At the PET-MAD-S 1.6 (machine-learned potential) level, NaCl-type HfC (remark: without LO-TO splitting) shows a maximum zone-center phonon frequency (no LO-TO splitting) of 411 cm⁻¹.
At the a learned potential (on structures that it relaxed and DFT didn't) level, Na$_{2}$W$_{2}$O$_{7}$ [Cmc2$_{1}$] (ion: Na, by: vacancy, directions: 1) shows a vacancy-mediated Na migration barrier (MLIP) of 1.04 eV.
According to r2SCAN, K4SnSb2F14 [P-1] has a formation energy of -2.85 eV atom⁻¹.
According to r2SCAN+rVV10, TlBiSeI2 [P21/m] has a net magnetization of 0.00 μ_B/atom.
At the PBEsol level, TaNbN2 [P-6] (+2% uniaxial strain along [0001]) shows a mean strain normal to the load axis of -0.458 %.
At the r2SCAN+rVV10 level, NaTaTe$_{2}$ [P6$_{3}$/mmc] shows a formation energy of -0.63 eV atom⁻¹.
At the PBE level, FeAl$_{2}$F$_{9}$ [P-3m1] (+2% (0001) biaxial strain) shows a max. atomic spin moment m$_{s}$ of 4.185 Bohr magnetons and a ⟨σ$_{∥}$⟩ (tension positive) of 3.076 GPa.
At the r2SCAN+rVV10 level, Zn4SCl6 [F-43m] shows a modulus of elasticity in shear of 11.8 GPa and a Young's modulus E of 30.9 GPa.
At the G₀W₀@r2SCAN level, Ra$_{2}$LuNbO$_{6}$ [Fm-3m] shows a calculated minimum direct gap minus fundamental gap from G0W0, excluding exciton binding of 0.02 eV.
According to r2SCAN, LaIr$_{2}$GaSn [P4/nmm] has a modulus of elasticity in shear of 37 GPa and a Young's modulus E of 103 GPa.
At the PBEsol, harmonic level, LuCuO$_{2}$ [R-3m] (element: Cu) shows a PBEsol rms displacement of Cu along one axis at 298 K of 0.128 Å.
Measurements on LiZnAs (F-43m) find a band gap of 1.5 eV (direct). According to LAK, half-Heusler LiZnAs [F-43m] has a calculated minimum direct band gap of 1.525 eV.
At the PET-MAD-S 1.6 (machine-learned potential) level, B$_{2}$NP [P-4m2] (+4.5% uniaxial strain parallel to [001]) shows a mean atomic volume of 9.0 Å³/atom.
As measured, unstrained BeTe (zinc blende, F-43m) has a band gap of 2.8 eV (300 K, indirect, optical reflection). At the GW (G₀W₀@PBE) level, B3 BeTe (+0.75% (001) biaxial strain) shows a calculated E$_{g}$ of 2.66 eV.
At the HSE06+D3 level, BaSiOTeSe [P2$_{1}$2$_{1}$2$_{1}$] shows a calculated smallest valence-to-conduction band separation at the same k-point of 2.94 eV, a theoretical density of 5.10 g/cm3 and a formation energy with respect to competing phases of 23 meV per atom.
According to r2SCAN, RbIrSeS [P3m1] has a theoretical density of 7.03 g/cm3 and a crystal binding energy relative to isolated atoms of 4.11 eV atom⁻¹.